| compound | symmetry | case | functional | remark | result |
|---|---|---|---|---|---|
| MgCd3Te4 | P-43m | - | HSE06 with spin–orbit coupling | - | S_undoped(900 K) -609 uV/K |
| CaMg2Bi2 | P-3m1 | - | r2SCAN with spin–orbit coupling | The undoped crystal's own electrons and holes change the coefficient by 10 μV/K or more up to 10¹⁸ per cm³ at 600 K and up to 10¹⁹ at 900 K, and the second set's often at heavier doping and lower temperature too. Those values hang on the gap, and on giving electrons and holes the same relaxation time. r2SCAN usually makes a gap too narrow. HSE06 gives these bands a gap of 0.51 eV | undoped electrical conductivity over relaxation time at room temperature 0.00012 ×10¹⁸ per Ω m s; undoped electrical conductivity over relaxation time at 600 K 0.045 ×10¹⁸ per Ω m s; undoped electrical conductivity over relaxation time at 900 K 0.44 ×10¹⁸ per Ω m s |
| CoPdGeSi3 | R3m | on the lattice of CoNiGeSi3 | MACE-MPA-0 (machine-learned potential) | - | elastic stiffness coefficient c44 17.60 GPa; ν (Hill average) 0.458; longitudinal sound speed in the polycrystalline material 6.164 km/s; speed of sound (shear waves, polycrystal) 1.719 km/s; ΘD (elastic) 243.6 K |
| dhcp FeH | P63/mmc | - | PBEsol+DMFT | - | largest screened d-shell local moment in the paramagnetic phase 1.481 μ_B; largest instantaneous d-shell magnetic moment 2.201 μ_B; quasiparticle mass enhancement 3.185 |
| YCoAl | Pnma | - | r2SCAN meta-GGA | - | mean atoms-in-molecules (AIM) basin volume for Y 15.6 Å3; mean atoms-in-molecules (AIM) basin volume for Co 24.5 Å3; mean atoms-in-molecules (AIM) basin volume for Al 13.8 Å3 |
| Ag2CdSiTeS3 | Cm | - | HSE06 hybrid DFT | - | theoretical smallest valence-to-conduction band separation at the same k-point 1.71 eV; theoretical fundamental gap including spin–orbit effects 1.49 eV; theoretical min. direct gap (incl. SOC) 1.68 eV |
| YAs3O9 | Cc | - | r2SCAN meta-GGA | - | formation energy relative to the convex hull 46 meV per atom; cohesion energy 4.76 eV/atom; mass density 3.60 g/cm3 |
| Y6FeSi2S14 | P3 | - | r2SCAN meta-GGA | - | net spin moment 0.00 μ_B/atom |